Ba(OH)I in Pnma by r²SCAN+rVV10 -> number of electrons in occupied 5p states per Ba atom 5.9, occupied Ba 5p band center relative to the valence band maximum -10.76 eV, number of electrons in occupied 2p states per O atom 5.3, occupied O 2p band center relative to the valence band maximum -2.07 eV, number of electrons in occupied 1s states per H atom 0.3, occupied H 1s band center relative to the valence band maximum -4.74 eV
GeN2OSi in P2_1, no. 4 by r²SCAN -> distance to the convex hull 50 meV/atom, E_coh per atom 5.43 eV/atom, volumetric mass density 3.75 g/cc
MgNiSnO4 in Imma, (101) surface, ending in half a plane of Ni over Mg by r²SCAN+U -> E_CBM − E_SS (lowest unoccupied surface state) 0.71 eV, average surface stress (f_xx + f_yy)/2 (positive in tension) -1.3 N/m
ordered In0.2Al0.8Sb in R3m, no. 160 by LDA -> cell volume per atom 29.4 Å3/atom
ordered Sn0.5Ge0.5S2 in I-4, no. 82, (100) plane strained biaxially by +4.5%, remaining dimensions unchanged by r²SCAN -> lowest zone-centre optic mode frequency (negative when imaginary) 75.55 1/cm
Na2Mo7N12 in Cm by r²SCAN -> formation enthalpy -0.41 eV/atom
Ge–S glass (36 at.% Ge and 64 at.% S) by r²SCAN+rVV10 (remark: a learned potential made the glass) -> gravimetric density 2.876 g/cc, Young's modulus E 19.978 GPa, mean coordination number ⟨r⟩ 2.693, average nearest-neighbor bond length 2.244 Å, formation energy relative to the pure elements -0.277 eV/atom
amorphous As42Se35Te23 by r²SCAN with HSE06's shift (remark: a learned potential made the glass) -> index of refraction at 1550 nm 3.386
Pt2AgS3 in P-3m1 by r²SCAN+SOC (remark: doubtful) -> effective mass of electrons 0.16 m0
F5Sb in C2/c, no. 15 by HSE06 -> calculated E_g 6.31 eV
GdGa3O6 (gadolinium gallium oxide) in R3, no. 146, uniaxial [0001] strain of +1.2% by PBEsol -> maximum atom-resolved spin moment 6.832 Bohr magnetons, strain energy 0.924 meV/atom, uniaxial tensile stress (negative in compression) 2.304 GPa
Sc4C3 (scandium carbide) in I-43d, no. 220, temperature: 300, mass of: Sc, mass: 300.0 by Boltzmann equation in r²SCAN+rVV10, with Sc's mass set to 300 -> relative coherence contribution to the lattice thermal conductivity at 300 K (BTE, r2SCAN, one element's mass changed) 4.94 %, relative weight of four-phonon processes in the scattering of heat-conducting phonons at 300 K after changing the mass of one atomic species (r2SCAN Boltzmann transport) 11.8 %, mean free path Λ_50 at which the normalized cumulative κ_lat reaches 0.5 (r²SCAN BTE, one element's mass modified, T = 300 K) 32.0 nm, κ_ph,a (300 K, r2SCAN BTE, modified mass for one atomic species) 9.63 W m⁻¹ K⁻¹, κ_L along b at 300 K (r2SCAN, phonon BTE, modified mass for one element) 9.63 W m⁻¹ K⁻¹, c-axis lattice thermal conductivity at 300 K from the Boltzmann transport equation in r2SCAN with the atomic mass of one element altered 9.63 W m⁻¹ K⁻¹
Sc2WFe3 intermetallic in P6_3/mmc, no. 194 by r²SCAN+SOC -> magnetocrystalline anisotropy energy per unit volume 2.35 MJ/m³, E_MCA 0.45 meV per magnetic atom
SrMgZn2In intermetallic in Imm2, no. 44 by r²SCAN -> plasma energy ħω_p 5.68 eV, RMS Fermi velocity 7.83 ×10⁵ m/s, electrical resistivity times electron MFP 12.4 ×10⁻¹⁶ Ω m², ω_p,min 4.99 eV, maximum Drude plasma frequency 6.56 eV, resistivity scaling figure of merit ρλ for the best axis 9.92 ×10⁻¹⁶ Ω m²
Ba3W2O9 (barium tungsten oxide) in R-3m, no. 166 by GW (G0W0@r²SCAN) -> calculated minimum vertical gap between the valence and conduction bands 4.52 eV, spectral weight of the quasiparticle peak at the VBM 0.75, spectral weight of the quasiparticle peak at the CBM 0.80, calculated SOC-corrected band gap 4.44 eV, calculated minimum direct band gap with spin-orbit coupling 4.44 eV
PbF4 (001)/BaBr2 (100) heterojunction by r²SCAN+rVV10 with HSE06 band edges -> valence band offset E_v(PbF4) − E_v(BaBr2) -2.83 eV, conduction band offset E_c(PbF4) − E_c(BaBr2) -4.26 eV
EuSn2P2 in R-3m by r²SCAN+rVV10 -> calculated SOC-corrected band gap 0.00 eV
Sr2ScAlTe5 in Cmc21 by r²SCAN+rVV10 shifted to the HSE06 gap -> calculated optical absorption onset relative to E_g 0.34 eV, direct-transition absorption onset at α = 10 × 10⁴ cm⁻¹ 2.70 eV, 589 nm absorption coefficient due to k-conserving transitions 2.2 per μm, ideal solar cell efficiency for a 0.5 μm thick absorber with direct absorption only 18.4 %
P2RhSi3 in P1, no. 1 by r²SCAN (remark: signs depend on the cell's orientation) -> piezoelectric stress coefficient e31 -0.02 C/m², piezoelectric stress coefficient e32 0.01 C/m², piezoelectric stress coefficient e33 -0.03 C/m², piezoelectric stress coefficient e34 -0.05 C/m², piezoelectric stress coefficient e35 -0.04 C/m², piezoelectric stress coefficient e36 -0.04 C/m²
B2MnO6Sr2 in C2/m, no. 12, at 300 kelvin by r²SCAN+U -> κ_lat (a axis) 3.1 W m⁻¹ K⁻¹, b-direction phonon thermal conductivity k_ph 3.0 W m⁻¹ K⁻¹, κ_lat (c axis) 2.8 W m⁻¹ K⁻¹
MgTi3Ni4 intermetallic in R-3m, no. 166 by r²SCAN -> fractional change in magnetic moment per fractional change in volume 13.9, bulk modulus (K) 142 GPa
amorphous Zr oxynitride with 15% N by r²SCAN (remark: a learned potential made the glass) -> static dielectric constant 24.5
O8RbS2Y in P2/c, no. 13 by r²SCAN -> distance to the convex hull 0.0 meV/atom, E_coh per atom 5.07 eV/atom, volumetric mass density 3.51 g/cc
Cl3H4NPb in R3, no. 146 by PBEsol -> second-order elastic constant C13 23.47 GPa, second-order elastic constant C33 40.19 GPa, second-order elastic constant C44 9.46 GPa, Poisson's ratio (Voigt–Reuss–Hill average) 0.392, longitudinal sound velocity v_l (polycrystalline) 3.397 km/s, shear sound speed (polycrystalline) 1.430 km/s
C2Cr3LiO12Y2 in P-1, no. 2 by r²SCAN -> cell volume per atom 11.1 Å3/atom
YPt2Au in P4/mmm by r²SCAN -> total DOS at the Fermi energy calculated with SOC 0.20 per eV per atom
ZrMo intermetallic in Imma, no. 74 by r²SCAN -> ρ × λ (worst axis) 13.3 ×10⁻¹⁶ Ω m²
AsCoP in P2_1/c, no. 14 by r²SCAN -> formation enthalpy -0.41 eV/atom
Ti6Fe5Ir intermetallic in Immm, no. 71 by r²SCAN -> nearest-neighbour bond length d(Ti–Fe) 2.55 Å, nearest-neighbour bond length d(Ti–Ir) 2.63 Å
InGa2NpI6 (indium gallium neptunium iodide) in R3, no. 146, 237Np Mössbauer resonance by r²SCAN -> isomer shift (IS) at the Np site relative to NpAl2 28 mm/s
MnSc3O7 in P21 by r²SCAN+U -> formation enthalpy -3.11 eV/atom
Sr3CuRhO6 in C2/c by r²SCAN -> average QTAIM atomic volume of Sr 16.0 Å^3, average QTAIM atomic volume of Cu 11.5 Å^3, average QTAIM atomic volume of Rh 10.6 Å^3, average QTAIM atomic volume of O 13.3 Å^3